| crystal | symmetry | case | measured | theory | remark | result |
|---|---|---|---|---|---|---|
| tetragonal Dy2MgSi2 | P4/mbm, no. 127 | - | - | r²SCAN | - | ΔE_hull 0.0 meV/atom; total DOS at the Fermi energy 0.29 per eV per atom; unrenormalized Sommerfeld coefficient γ0 3.45 mJ/(mol K²); theoretical density 6.25 g cm⁻³ |
| orthorhombic CrPd3Au4 | Immm, no. 71 | - | - | r²SCAN | - | ΔE_hull 3 meV/atom; cohesive energy (E_coh) 3.82 eV/atom; total DOS at the Fermi energy 0.42 per eV per atom; unrenormalized Sommerfeld coefficient γ0 8.00 mJ/(mol K²); theoretical density 14.88 g cm⁻³; formation energy per atom including spin-orbit coupling -0.146 eV/atom |
| orthorhombic Ti3InC | Cmcm, no. 63 | - | - | r²SCAN | - | ΔE_hull 35 meV/atom; cohesive energy (E_coh) 5.42 eV/atom; total DOS at the Fermi energy 0.72 per eV per atom; unrenormalized Sommerfeld coefficient γ0 8.50 mJ/(mol K²); theoretical density 5.81 g cm⁻³ |
| amorphous C64Si17H14N5 at 2.744 g/cm³ | - | - | - | r2SCAN+rVV10 | a learned potential made the glass; the glass is under strong stress | vibrational entropy (300 K) 0.779 k_B per atom; phonon zero-point energy 166 meV/atom |
| FeB-type TiSi | Pnma | +3% shear strain between [010] and [001] | - | PBEsol+DMFT | - | electronic specific heat coefficient 1.336 mJ/(mol K²) |
| Sc2ZrTiCo4 | P4/mmm | +3.6% biaxial strain in the (100) plane | - | PBEsol+DMFT | - | electronic specific heat coefficient 37.976 mJ/(mol K²) |
| monoclinic CuNiCoO4 | C2/m, no. 12 | - | - | r2SCAN+U | - | ΔE_hull 31 meV/atom; total DOS at the Fermi energy 0.19 per eV per atom; unrenormalized Sommerfeld coefficient γ0 3.08 mJ/(mol K²); theoretical density 6.08 g cm⁻³ |
| tetragonal FePtP | P4/nmm, no. 129 | - | - | r²SCAN | - | ΔE_hull 237 meV/atom; cohesive energy (E_coh) 4.86 eV/atom; total DOS at the Fermi energy 0.41 per eV per atom; unrenormalized Sommerfeld coefficient γ0 2.91 mJ/(mol K²); theoretical density 11.91 g cm⁻³; formation energy per atom including spin-orbit coupling -0.264 eV/atom |
| Ca2Ni2Cu | Immm | - | - | PBEsol+DMFT | - | electronic specific heat coefficient 6.250 mJ/(mol K²) |
| YbAuSb | P63mc | - | - | r²SCAN | - | ΔE_hull 21 meV/atom; cohesive energy (E_coh) 3.57 eV/atom; total DOS at the Fermi energy 0.15 per eV per atom; unrenormalized Sommerfeld coefficient γ0 1.02 mJ/(mol K²); theoretical density 11.3 g cm⁻³; formation energy per atom including spin-orbit coupling -0.901 eV/atom |
| hexagonal SrNiCu | P-6m2, no. 187 | - | - | r²SCAN | - | ΔE_hull 107 meV/atom; cohesive energy (E_coh) 3.40 eV/atom; total DOS at the Fermi energy 0.51 per eV per atom; unrenormalized Sommerfeld coefficient γ0 3.60 mJ/(mol K²); theoretical density 5.58 g cm⁻³ |
| Ca2In3Bi3 | Pmmm | - | - | r2SCAN+rVV10 | - | ΔE_hull 61 meV/atom; cohesive energy (E_coh) 2.95 eV/atom; total DOS at the Fermi energy 0.41 per eV per atom; unrenormalized Sommerfeld coefficient γ0 7.76 mJ/(mol K²); theoretical density 7.74 g cm⁻³; formation energy per atom including spin-orbit coupling -0.451 eV/atom |
| tetragonal BaSnSb | P4/nmm, no. 129 | - | - | r2SCAN+rVV10 | - | ΔE_hull 100 meV/atom; cohesive energy (E_coh) 3.56 eV/atom; total DOS at the Fermi energy 0.43 per eV per atom; unrenormalized Sommerfeld coefficient γ0 3.03 mJ/(mol K²); theoretical density 5.45 g cm⁻³; formation energy per atom including spin-orbit coupling -0.742 eV/atom |
| tetragonal CoNi3 | P4/mmm, no. 123 | - | - | PBEsol+DMFT | - | electronic specific heat coefficient 98.28 mJ/(mol K²) |
| tetragonal Rh4Cu | I4/m, no. 87 | - | Rh0.8Cu0.2 (alloy, Fm-3m): Sommerfeld coefficient 2.7 mJ/(mol K²) (low-temperature heat capacity) | r²SCAN | - | ΔE_hull 34 meV/atom; cohesive energy (E_coh) 5.10 eV/atom; total DOS at the Fermi energy 1.11 per eV per atom; unrenormalized Sommerfeld coefficient γ0 13.05 mJ/(mol K²); theoretical density 11.82 g cm⁻³ |
| tetragonal LaY4Au5 | P4/mmm, no. 123 | - | - | r²SCAN | - | ΔE_hull 47 meV/atom; cohesive energy (E_coh) 4.65 eV/atom; total DOS at the Fermi energy 0.57 per eV per atom; unrenormalized Sommerfeld coefficient γ0 13.4 mJ/(mol K²); theoretical density 10.35 g cm⁻³; formation energy per atom including spin-orbit coupling -0.926 eV/atom |
| triclinic YbSe4Br6 | P-1, no. 2 | - | - | r2SCAN+rVV10 | - | ΔE_hull 47 meV/atom; cohesive energy (E_coh) 2.68 eV/atom; total DOS at the Fermi energy 0.49 per eV per atom; unrenormalized Sommerfeld coefficient γ0 12.5 mJ/(mol K²); theoretical density 4.96 g cm⁻³; formation energy per atom including spin-orbit coupling -0.690 eV/atom |
| rhombohedral CrHf3Se8 | R-3m, no. 166 | - | - | r2SCAN+rVV10 | - | phonon entropy Sph(50 K) 61 J/(mol K); phonon entropy Sph(100 K) 169 J/(mol K); phonon entropy Sph(200 K) 338 J/(mol K); phonon entropy Sph(298 K) 450 J/(mol K); phonon entropy Sph(600 K) 654 J/(mol K); phonon entropy Sph(1000 K) 806 J/(mol K) |
| hexagonal Ti4AlC2P | P-6m2, no. 187 | - | - | r²SCAN | - | ΔE_hull 62 meV/atom; cohesive energy (E_coh) 6.06 eV/atom; total DOS at the Fermi energy 0.51 per eV per atom; unrenormalized Sommerfeld coefficient γ0 9.68 mJ/(mol K²); theoretical density 4.28 g cm⁻³ |
| tetragonal SrFeRhSi2 | I-4m2, no. 119 | - | - | r²SCAN | - | ΔE_hull 70 meV/atom; cohesive energy (E_coh) 4.85 eV/atom; total DOS at the Fermi energy 0.39 per eV per atom; unrenormalized Sommerfeld coefficient γ0 4.55 mJ/(mol K²); theoretical density 5.69 g cm⁻³ |
| monoclinic Sr2InHfO6 | P21/c, no. 14 | - | - | r²SCAN | - | CV at 50 K 50 J/(mol K); CV at 100 K 116 J/(mol K); CV at 200 K 183 J/(mol K); CV at 298 K 212 J/(mol K); CV at 600 K 238 J/(mol K); CV at 1000 K 245 J/(mol K) |
| Sc4MgIr2Cu | R-3m | - | - | r²SCAN | - | ΔE_hull 22 meV/atom; cohesive energy (E_coh) 5.17 eV/atom; total DOS at the Fermi energy 0.65 per eV per atom; unrenormalized Sommerfeld coefficient γ0 12.32 mJ/(mol K²); theoretical density 7.69 g cm⁻³; formation energy per atom including spin-orbit coupling -0.671 eV/atom |
| Cu3Sn with 6 of 30 Cu atoms replaced by Co and 2 of 10 Sn atoms by Al | - | - | - | r²SCAN | it fails the test of stability | volume change vs. the unreacted elements -8.36 %; ΔfH -0.0126 eV/atom; energy above competing phases 0.062 eV/atom |
| orthorhombic Mn2CoAl2B2 | Cmmm, no. 65 | - | - | PBEsol, harmonic, at constant volume | - | PBEsol harmonic phonon heat capacity CV at 298 K 130.2 J/(mol K) |
| hexagonal Cu2Ga | P-62m, no. 189 | - | - | r²SCAN | - | ΔE_hull 34 meV/atom; cohesive energy (E_coh) 3.63 eV/atom; total DOS at the Fermi energy 0.26 per eV per atom; unrenormalized Sommerfeld coefficient γ0 1.80 mJ/(mol K²); theoretical density 8.67 g cm⁻³ |
| cubic ScNiCuGa | F-43m, no. 216 | - | - | r²SCAN | - | ΔE_hull 50 meV/atom; cohesive energy (E_coh) 4.31 eV/atom; total DOS at the Fermi energy 0.53 per eV per atom; unrenormalized Sommerfeld coefficient γ0 5.00 mJ/(mol K²); theoretical density 7.06 g cm⁻³ |
| monoclinic C4H8MnN2O6 | C2/c, no. 15 | - | - | r2SCAN+U+rVV10 | - | CV at 50 K 63 J/(mol K); CV at 100 K 136 J/(mol K); CV at 200 K 204 J/(mol K); CV at 298 K 244 J/(mol K); CV at 600 K 344 J/(mol K); CV at 1000 K 418 J/(mol K) |
| Ag3Al | P-6m2 | - | Ag3Al (P4332): heat capacity 101 J/(mol K) (298 K); Ag3Al (cubic): linear thermal expansion coefficient 21.1 10⁻⁶/K (298 K) | r²SCAN | - | min. optical phonon freq. at Γ (imag. as negative) 59.91 cm-1; orientation-averaged linear thermal expansion coefficient αL(300 K) 18.20 ppm/K; linear thermal expansion coefficient perpendicular to the c axis at 300 K 19.78 ppm/K; linear expansion coefficient α∥c at 300 K 15.05 ppm/K; Grüneisen parameter at 300 K 2.425; isobaric heat capacity Cp at T = 300 K 100.08 J/(mol K) |
| orthorhombic BaSc2S4 | Pnma, no. 62 | - | - | r²SCAN | - | phonon entropy Sph(50 K) 14.7 J/(mol K); phonon entropy Sph(100 K) 58.1 J/(mol K); phonon entropy Sph(200 K) 142.1 J/(mol K); phonon entropy Sph(298 K) 203.0 J/(mol K); phonon entropy Sph(600 K) 319.2 J/(mol K); phonon entropy Sph(1000 K) 407.4 J/(mol K) |
| cubic U3Au3Sn4 | I-43d, no. 220 | - | Sommerfeld coefficient 840 mJ/(mol K²) (Y3Au3Sb4 type, polycrystal, C/T extrapolated to 0 K including low-temperature upturn) | r²SCAN | - | ΔE_hull 0.0 meV/atom; cohesive energy (E_coh) 4.38 eV/atom; total DOS at the Fermi energy 0.59 per eV per atom; unrenormalized Sommerfeld coefficient γ0 14.0 mJ/(mol K²); theoretical density 11.86 g cm⁻³; formation energy per atom including spin-orbit coupling -0.420 eV/atom |
| tetragonal MgZnSn2As4 | I-4, no. 82 | - | - | r2SCAN+rVV10 | - | CV at 50 K 64.0 J/(mol K); CV at 100 K 125.6 J/(mol K); CV at 200 K 173.6 J/(mol K); CV at 298 K 187.2 J/(mol K); CV at 600 K 196.0 J/(mol K); CV at 1000 K 198.4 J/(mol K) |
| amorphous Al67Si33 oxide | - | - | - | r2SCAN+rVV10 | a learned potential made the glass | vibrational entropy (300 K) 1.62 k_B per atom; phonon zero-point energy 96.1 meV/atom |